{"compound": "wurtzite MgSe", "space_group": "P63mc", "system": "V on Mg's site", "method": "r²SCAN+rVV10 with HSE06 band edges", "transition level above valence band (+2/+1) [eV]": 0.05, "transition level below conduction band (+2/+1) [eV]": 3.63, "transition level above valence band (+1/0) [eV]": 1.98, "transition level below conduction band (+1/0) [eV]": 1.70}
{"compound": "HfLi2O3", "space_group": "C2/c", "system": "substitutional Mn impurity at the Hf site (MnHf)", "method": "HSE06", "remark": "further charges may be stable", "transition level above valence band (+1/0) [eV]": 0.12, "transition level below conduction band (+1/0) [eV]": 5.90, "transition level above valence band (0/-1) [eV]": 2.66, "transition level below conduction band (0/-1) [eV]": 3.35, "transition level above valence band (-1/-2) [eV]": 3.62, "transition level below conduction band (-1/-2) [eV]": 2.40}
{"compound": "β-Ga2O3", "system": "Al–C defect pair (AlGa–CO)", "method": "PBE0", "transition level above valence band (0/-1) [eV]": 4.14, "transition level above valence band (-1/-2) [eV]": 4.32}
{"compound": "TiGeO4", "space_group": "Cmmm", "system": "substitutional Sb impurity at the Ge site (SbGe)", "method": "r²SCAN with HSE06 band edges", "remark": "further charges may be stable", "transition level above valence band (+1/0) [eV]": 2.78}
{"compound": "Nb3Sc11O24", "space_group": "P1", "system": "substitutional N impurity at the O site (NO), Wyckoff position 1a (0.59, 0.66, 0.62)", "method": "r²SCAN with HSE06 band edges", "transition level above valence band (+3/+2) [eV]": 1.30, "transition level below conduction band (+3/+2) [eV]": 3.50}
{"compound": "MgSeO3", "space_group": "Pnma", "system": "substitutional Li impurity at the Mg site (LiMg)", "method": "r²SCAN with HSE06 band edges", "remark": "further charges may be stable", "transition level above valence band (0/-1) [eV]": 1.02, "transition level below conduction band (0/-1) [eV]": 4.60}
{"compound": "Ag2O3", "space_group": "Fdd2, orthorhombic", "system": "thulium replacing silver", "method": "DD-RSH-CAM", "remark": "4f levels left out", "transition level above valence band (+2/+1) [eV]": 1.03, "transition level below conduction band (+2/+1) [eV]": 0.91, "transition level above valence band (+1/0) [eV]": 1.40, "transition level below conduction band (+1/0) [eV]": 0.54}
{"compound": "Al2Ba3F12", "space_group": "Pnnm", "system": "F self-interstitial (F_i)", "method": "HSE06", "transition level above valence band (+1/0) [eV]": 1.22, "transition level below conduction band (+1/0) [eV]": 7.99, "transition level above valence band (0/-1) [eV]": 2.33, "transition level below conduction band (0/-1) [eV]": 6.88}
{"compound": "ordered ZnTe0.2Se0.8", "space_group": "I-4m2", "system": "substitutional N impurity at the Te site (NTe)", "method": "r²SCAN with HSE06 band edges", "transition level above valence band (0/-1) [eV]": 0.09, "transition level below conduction band (0/-1) [eV]": 1.98}
{"compound": "Al4(P2S6)3", "space_group": "C2", "system": "S vacancy, site 4c at 0.08 0.02 0.76", "method": "r²SCAN+rVV10 with HSE06 band edges", "remark": "further charges may be stable", "transition level above valence band (+1/0) [eV]": 0.48, "transition level below conduction band (+1/0) [eV]": 2.72}
{"compound": "BeCdTe2", "space_group": "I-42d", "system": "Be self-interstitial (Be_i)", "method": "HSE06", "remark": "further charges may be stable", "transition level above valence band (+2/0) [eV]": 1.51, "transition level below conduction band (+2/0) [eV]": 1.23, "transition level above valence band (0/-1) [eV]": 2.26, "transition level below conduction band (0/-1) [eV]": 0.47, "transition level above valence band (-1/-2) [eV]": 2.54, "transition level below conduction band (-1/-2) [eV]": 0.20}
{"compound": "β-Si3N4", "system": "Mg–vacancy defect pair (MgSi–VN)", "method": "PBE0", "transition level above valence band (+1/-1) [eV]": 1.69, "transition level above valence band (-1/-2) [eV]": 4.74, "transition level above valence band (-2/-3) [eV]": 5.28}